DFT results

## La6TeO12 (R-3), at T = 600 K
r2SCAN results
frequency at 50% cumulative lattice thermal conductivity: 55 1/cm
frequency at 90% cumulative lattice thermal conductivity: 136 1/cm

## AlSe (P63/mmc), at T = 300 K
r²SCAN+rVV10 results
frequency at 50% cumulative lattice thermal conductivity: 69 1/cm
frequency at 90% cumulative lattice thermal conductivity: 113 1/cm

## Gd2TeS2 (P-3m1), at T = 600 K
r²SCAN+rVV10 results
frequency at 50% cumulative lattice thermal conductivity: 50 1/cm
frequency at 90% cumulative lattice thermal conductivity: 107 1/cm

## SrRuO4 (I41/amd), at 300 K
r2SCAN results
frequency at 50% cumulative lattice thermal conductivity: 48 1/cm
frequency at 90% cumulative lattice thermal conductivity: 122 1/cm

## YAgTeSe (P21), at 300 K
r²SCAN+rVV10 results
frequency at 50% cumulative lattice thermal conductivity: 26 1/cm
frequency at 90% cumulative lattice thermal conductivity: 120 1/cm

## HfGeTe4 (Cmc21), at T = 300 K
r²SCAN+rVV10 results
frequency at 50% cumulative lattice thermal conductivity: 31 1/cm
frequency at 90% cumulative lattice thermal conductivity: 72 1/cm

## SnCr2SrO6 (R3), at T = 300 K
r²SCAN+U results
frequency at 50% cumulative lattice thermal conductivity: 63 1/cm
frequency at 90% cumulative lattice thermal conductivity: 120 1/cm

## Mg2BaSb2 (P-3m1), at T = 600 K
r²SCAN+rVV10 results
frequency at 50% cumulative lattice thermal conductivity: 55 1/cm
frequency at 90% cumulative lattice thermal conductivity: 90 1/cm

## layered NbLiO2, at T = 600 K
r2SCAN results
frequency at 50% cumulative lattice thermal conductivity: 185 1/cm
frequency at 90% cumulative lattice thermal conductivity: 332 1/cm

## aragonite-type SrCO3, at T = 600 K
r2SCAN results
frequency at 50% cumulative lattice thermal conductivity: 70 1/cm

## half-Heusler NiZrGe (F-43m), at T = 300 K
r2SCAN results
frequency at 50% cumulative lattice thermal conductivity: 113 1/cm
frequency at 90% cumulative lattice thermal conductivity: 198 1/cm

## ZnCu2SiSeS3 (Cm), at T = 600 K
r2SCAN results
frequency at 50% cumulative lattice thermal conductivity: 35 1/cm
frequency at 90% cumulative lattice thermal conductivity: 65 1/cm

## spinel Rh2MgO4, at T = 300 K
r2SCAN results
frequency at 50% cumulative lattice thermal conductivity: 79 1/cm
frequency at 90% cumulative lattice thermal conductivity: 183 1/cm

## Ba3GdInS6 (R-3c), at 600 K
r²SCAN+rVV10 results
frequency at 50% cumulative lattice thermal conductivity: 34 1/cm
frequency at 90% cumulative lattice thermal conductivity: 119 1/cm

## Au3Tb3Sb4 (I-43d), at T = 600 K
r2SCAN results
frequency at 50% cumulative lattice thermal conductivity: 24 1/cm
frequency at 90% cumulative lattice thermal conductivity: 66 1/cm

## Al2MnAsO8 (Cmmm), at T = 300 K
r²SCAN+U results
frequency at 50% cumulative lattice thermal conductivity: 122 1/cm
frequency at 90% cumulative lattice thermal conductivity: 293 1/cm

## BaCrTeO6 (C2), at 300 K
r2SCAN results
frequency at 50% cumulative lattice thermal conductivity: 56 1/cm
frequency at 90% cumulative lattice thermal conductivity: 181 1/cm

## GaMg2CuSe4 (I-42m), at T = 300 K
r2SCAN results
frequency at 50% cumulative lattice thermal conductivity: 36 1/cm
frequency at 90% cumulative lattice thermal conductivity: 90 1/cm

## La2O2Se (P63/mmc), at 600 K
r2SCAN results
frequency at 50% cumulative lattice thermal conductivity: 70 1/cm
frequency at 90% cumulative lattice thermal conductivity: 124 1/cm

## CdInAsS (R3m), at 300 K
r²SCAN+rVV10 results
frequency at 50% cumulative lattice thermal conductivity: 35 1/cm
frequency at 90% cumulative lattice thermal conductivity: 71 1/cm

## SnCrAlO6 (P42nm), at T = 300 K
r²SCAN+U results
frequency at 50% cumulative lattice thermal conductivity: 89 1/cm
frequency at 90% cumulative lattice thermal conductivity: 236 1/cm

## Sr4SeS3 (P4/mmm), at 600 K
r²SCAN+rVV10 results
frequency at 50% cumulative lattice thermal conductivity: 59 1/cm
frequency at 90% cumulative lattice thermal conductivity: 128 1/cm

## MgSrTe2 (R-3m), at T = 300 K
r²SCAN+rVV10 results
frequency at 50% cumulative lattice thermal conductivity: 52 1/cm
frequency at 90% cumulative lattice thermal conductivity: 103 1/cm

## FeInAs2O8 (I-4m2), at T = 600 K
r²SCAN+U results
frequency at 50% cumulative lattice thermal conductivity: 82 1/cm
frequency at 90% cumulative lattice thermal conductivity: 284 1/cm